CsMn2P6O18 (P-1)
functional: r2SCAN+U shifted to the HSE06 gap
ideal solar cell efficiency for a 0.5 μm thick absorber with direct absorption only: 10.2 %